r²SCAN+rVV10 run on hexagonal Zr(0001)/orthorhombic Sb2S3(100) stack finished: smallest cross-interface atomic separation = 2.50 Å, interface dipole potential = -0.0851 eV
r²SCAN+rVV10 run on fcc Pb(110)/wurtz-stannite AgCd2GaS4(100) stack finished: smallest cross-interface atomic separation = 2.74 Å, interface dipole potential = -1.17 eV
r²SCAN+rVV10 run on cubic ScAl3(100)/tetragonal SnO(001) stack finished: smallest cross-interface atomic separation = 2.77 Å, interface dipole potential = 0.48 eV
r²SCAN+rVV10 run on α-Al(110)/cubic Li2Se(110) stack, lattice match 3 finished: smallest cross-interface atomic separation = 2.59 Å, interface dipole potential = 0.938 eV
r²SCAN+rVV10 run on tetragonal MoO2(100)/orthorhombic LiC(101) stack finished: smallest cross-interface atomic separation = 1.99 Å, interface dipole potential = 0.41 eV
r²SCAN+rVV10 run on L12 CuAu3(100)/tetragonal CdZnTe2(001) [zincblende (100)] stack finished: smallest cross-interface atomic separation = 2.53 Å, interface dipole potential = 0.576 eV
r²SCAN+rVV10 run on P6/mmm YGa2(10-11) on P63/mmc K3Bi(0001), fit 2 finished: smallest cross-interface atomic separation = 3.17 Å, interface dipole potential = 2.16 eV
r²SCAN+rVV10 run on hexagonal SrPd5(10-10)/tetragonal Cu2ZnSiTe4(001) stack finished: smallest cross-interface atomic separation = 2.34 Å, interface dipole potential = 0.846 eV
r²SCAN+rVV10 run on L12 CuAu3(110)/cubic La2O3(110) stack finished: smallest cross-interface atomic separation = 1.92 Å, interface dipole potential = 2.69 eV
r²SCAN+rVV10 run on tetragonal Ta2Ni(101)/monoclinic ZnWO4(110) stack finished: smallest cross-interface atomic separation = 1.96 Å, interface dipole potential = -1.49 eV
r²SCAN+rVV10 run on orthorhombic Ta3S2(010)/tetragonal CdZnTe2(100) [zincblende (110)] stack finished: smallest cross-interface atomic separation = 2.46 Å, interface dipole potential = 0.204 eV
r²SCAN+rVV10 run on bcc V(111)/cubic Rb2PtCl6(111) stack finished: smallest cross-interface atomic separation = 2.36 Å, interface dipole potential = -1.83 eV
r²SCAN+rVV10 run on cubic TiPtGe(110)/cubic Y3Al5O12(110) stack finished: smallest cross-interface atomic separation = 1.78 Å
r²SCAN+rVV10 run on I4/mmm Y2BiO2(001) on Fd-3m MgRh2O4(100) finished: smallest cross-interface atomic separation = 2.20 Å, interface dipole potential = -1.20 eV
r²SCAN+rVV10 run on Pm-3m Fe4N(111) on R-3c Al2O3(01-12) finished: smallest cross-interface atomic separation = 1.97 Å, interface dipole potential = 1.02 eV
r²SCAN+rVV10 run on tetragonal Nb3Si2(100)/trigonal BaMg2P2(10-11) stack finished: smallest cross-interface atomic separation = 2.45 Å, interface dipole potential = 1.20 eV
r²SCAN+rVV10 run on orthorhombic TiSi(210)/orthorhombic GeAsSe(001) stack finished: smallest cross-interface atomic separation = 2.57 Å, interface dipole potential = 0.0194 eV
r²SCAN+rVV10 run on fcc Pd(110)/orthorhombic InGaN2(100) [wurtzite (11-20)] stack finished: smallest cross-interface atomic separation = 2.08 Å, interface dipole potential = 0.499 eV
r²SCAN+rVV10 run on rutile IrO2(100)/orthorhombic CaTiO3(001) stack finished: smallest cross-interface atomic separation = 1.83 Å, interface dipole potential = 1.60 eV
r²SCAN+rVV10 run on trigonal SiO2(10-11)/orthorhombic CsCuO(100) stack, lattice match 2 finished: smallest cross-interface atomic separation = 1.59 Å
r²SCAN+rVV10 run on TaN(11-20) [P-6m2]/orthorhombic Ca3VN3(010) stack finished: smallest cross-interface atomic separation = 2.26 Å, interface dipole potential = 3.41 eV
r²SCAN+rVV10 run on Pnma Fe3C(010) on F-43m SiC(110), fit 2 finished: smallest cross-interface atomic separation = 1.91 Å, interface dipole potential = -0.813 eV
r²SCAN+rVV10 run on rhombohedral Bi(0001)/rhombohedral Bi2Te3(0001) stack finished: smallest cross-interface atomic separation = 3.65 Å, interface dipole potential = -0.404 eV
r²SCAN+rVV10 run on cubic V3Sn(111)/trigonal CaO2H2(0001) stack finished: smallest cross-interface atomic separation = 1.79 Å, interface dipole potential = 2.74 eV